Task: estimate the r²SCAN+rVV10 with HSE06 band edges result for a Co₂MnAl(100)/ZnTe(100) Schottky contact (remark: this method failed a lab check: a barrier's change between two metals on one substrate).
Answer: electron barrier 1.56 eV and hole barrier 0.477 eV

Q: What does r²SCAN+rVV10 with HSE06 band edges give for a Nb₅Si₃(100)/Y₂Si₂O₇(110) Schottky contact (remark: this method failed a lab check: a barrier's change between two metals on one substrate)?
A: The electron barrier is 2.11 eV and the hole barrier is 4.51 eV.

Q: What does r²SCAN+rVV10 with HSE06 band edges give for an In(110)/MgTiO₃(01-12) Schottky contact, lattice match 3 (remark: this method failed a lab check: a barrier's change between two metals on one substrate)?
A: The electron barrier is 1.16 eV and the hole barrier is 4.11 eV.

Q: What does r²SCAN+rVV10 with HSE06 band edges give for Sb(0001) on LaAlO3(10−14) (rhombohedral perovskite structure)?
A: The electron barrier is 2.00 eV.

Q: What does r²SCAN+rVV10 with HSE06 band edges give for Pt(111)/ML h-BN?
A: The electron barrier is 3.921 eV and the hole barrier is 1.70 eV.

Q: What does r²SCAN+rVV10 with HSE06 band edges give for Os(0001) in contact with tetragonal zirconia-type HfO₂(101)?
A: The electron barrier is 2.81 eV.

Q: What does r²SCAN+rVV10 with HSE06 band edges give for a ZrRh₃(100)/hexagonal MoS₂(0001) Schottky contact, lattice match 2 (remark: this method failed a lab check: a barrier's change between two metals on one substrate)?
A: The electron barrier is 0.587 eV and the hole barrier is 0.859 eV.

Q: What does r²SCAN+rVV10 with HSE06 band edges give for a TiSi₂(010) (Cmcm)/rhombohedral InSe(0001) Schottky contact (remark: this method failed a lab check: a barrier's change between two metals on one substrate)?
A: The electron barrier is 0.00 eV and the hole barrier is 1.12 eV.

Task: estimate the r²SCAN+rVV10 with HSE06 band edges result for a Ti₂AlN(0001)/LiTa₃O₈(110) Schottky contact (remark: this method failed a lab check: a barrier's change between two metals on one substrate).
Answer: electron barrier 0.41 eV and hole barrier 4.50 eV

Task: estimate the hybrid DFT (HSE06) result for As in place of Si at the interface of C54-TiSi2(311) on Si(111) (1.3×10¹⁴ per cm²) (remark: an idealized interface; the same calculation in r2SCAN failed its lab check).
Answer: electron barrier 0.43 eV and hole barrier 0.72 eV

Task: estimate the r²SCAN+rVV10 with HSE06 band edges result for I4/mmm WSi2(110) on C2/c LaNbO4(010), fit 2 (remark: this method failed a lab check: a barrier's change between two metals on one substrate).
Answer: electron barrier 0.733 eV and hole barrier 4.53 eV

Q: What does r²SCAN+rVV10 with HSE06 band edges give for P63/mmc Ti2AlC(0001) on P63mc ZnO(10-10) (remark: this method failed a lab check: a barrier's change between two metals on one substrate)?
A: The electron barrier is 0.02 eV and the hole barrier is 2.50 eV.